DFT results

[DFT-r2SCAN] MgAg₂SnTe₄ (Ama2): volume of the unit cell = 1076 Å³, number of atoms in the cell = 32
[DFT-r2SCAN] ScIn₆GaN₈ (P3m1): volume of the unit cell = 239.6 Å³, number of formula units Z = 1
[r2SCAN+rVV10] YWN₂ (P1̄): volume of the unit cell = 187.7 Å³, number of atoms in the cell = 16
[DFT-PBEsol] ZrAgZn₂ (P4/mmm): volume of the unit cell (Z = 1) = 67.78 Å³
[DFT-PBEsol] TaPd₇ (Fm3̄m): volume of the unit cell = 471.8 Å³, number of atoms in the cell = 32
[DFT-PBEsol] CoNi₆Cu₅ (Immm): volume of the unit cell = 257.8 Å³, number of atoms in the cell = 24
[r2SCAN+U] Mn2SiO4 (Fddd): volume of the unit cell (56 atoms) = 631.7 Å³
[r2SCANh] BeThN₂ (Pna2₁): volume of the unit cell = 208.0 Å³, number of atoms in the cell = 16
[DFT-r2SCAN] CaCd2O3 (Immm): volume of the unit cell (Z = 2) = 158.6 Å³, volume per atom = 13.22 Å³
[DFT-r2SCAN] Sr2Au6Ge (Fm-3m): volume of the unit cell = 808.4 Å³, number of formula units Z = 4
[DFT-PBEsol] Al₂Cu (Cmcm): volume of the unit cell (12 atoms) = 170.9 Å³
[DFT-PBEsol] KY₂NbO₆ (C2/m): volume of the unit cell (40 atoms) = 547.7 Å³, volume per atom = 13.69 Å³
[DFT-PBE] Ti₃Pt₃Ni₂ (Ibam): volume of the unit cell (Z = 4) = 465.0 Å³
[rigid-ion Morse (force field)] Mg₂Si₂GeO₈ (C2): volume of the unit cell (26 atoms) = 258.1 Å³
[r2SCAN+U] Tl₂AgPuCl₆ (P2₁/c): volume of the unit cell (Z = 2) = 587.4 Å³
[DFT (LDA)] LiMg₂Ag₃ (P3̄m1): volume of the unit cell = 97.58 Å³, number of formula units Z = 1
[GFN1-xTB (tight binding)] GeSiC₂ (R3m): volume of the unit cell (hexagonal axes) = 146.5 Å³, number of formula units Z = 3
[DFT-r2SCAN] TiVCu (P4/nmm): volume of the unit cell (6 atoms) = 83.94 Å³, volume per atom = 13.99 Å³
[DFT-PBEsol] In₃GaP₄ (Pmm2): volume of the unit cell = 191.8 Å³, number of formula units Z = 1
[DFT-r2SCAN] ordered Hf₀.₅Zr₀.₅B₂ (Immm): volume of the unit cell (12 atoms) = 121.0 Å³, volume per atom = 10.08 Å³
[r2SCAN+U] santarosaite (copper(II) metaborate): volume of the unit cell (84 atoms) = 743.4 Å³
[PET-OMat-S (machine-learned potential)] SbAs3 (R3m): volume of the unit cell (hexagonal axes) = 292.0 Å³, number of atoms in the cell = 12
[DFT-PBEsol] MgCd₂STe₂ (C2): volume of the unit cell = 324.3 Å³, number of formula units Z = 2
[MACE-MPA-0 (machine-learned potential)] Na₄C₄P₃N (Pmm2) (remark: doubtful: it relaxed to a cell whose proportions differ from the given one's by over 8%): volume of the unit cell (12 atoms) = 241.4 Å³